[DFT (r2SCAN)] Co2Sc5As (I4/mcm, #140): unit cell volume = 600.6 Å³, number of atoms in the cell = 32
[rVV10] MnC2N2S2 (P-1, #2): unit cell volume = 123.1 Å³, number of atoms in the cell = 7
[DFT (PBE)] thortveitite-type manganese(II) pyrovanadate: volume of the unit cell = 277.8 Å³, number of formula units Z = 2
[DFT (r2SCAN)] HfMnPtRh (F-43m): unit cell volume (16 atoms) = 258.7 Å³
[r²SCAN+rVV10] alpha-ZrNI (Pmmn): unit cell volume (6 atoms) = 145.6 Å³
[r²SCAN+rVV10] Ti3SnO (Cmcm): unit cell volume = 294.0 Å³, number of atoms in the cell = 20
[DFT (LDA)] TiZrN2O (C2/m, #12): volume of the unit cell (20 atoms) = 233.9 Å³, volume per atom = 11.69 Å³
[r²SCAN+rVV10] ZrMnRb2Se4 (Fddd, #70): conventional cell volume (Z = 8) = 2131 Å³
[DFT (PBEsol)] Ca3Se2Te (P-3m1, #164): conventional cell volume (6 atoms) = 163.4 Å³
[DFT (r2SCAN)] AlRu3Nb2 (P4/mmm, #123): unit cell volume (Z = 1) = 89.78 Å³
[PET-MAD-S 1.6 (machine-learned potential)] Nb2Ti6Si7Ge (Pmmm): unit cell volume = 239.5 Å³, number of atoms in the cell = 16
[DFT (r2SCAN)] SrCaZnS3 (Cmcm): unit cell volume = 560.1 Å³, number of atoms in the cell = 24
[hybrid DFT (HSE06)] LaYN2 (R-3m): unit cell volume (hexagonal axes) = 197.4 Å³, number of atoms in the cell = 12
[hybrid DFT (HSE06)] tungsten diboride (R-3m, #166): unit cell volume (hexagonal axes) = 163.0 Å³, number of atoms in the cell = 18
[hybrid DFT (HSE06)] ZrRu6AlC2 (Fm-3m): unit cell volume = 514.4 Å³, number of atoms in the cell = 40
[DFT (PBEsol)] Lu2YLa3O9 (P3m1, #156): unit cell volume = 215.6 Å³, number of formula units Z = 1, volume per atom = 14.37 Å³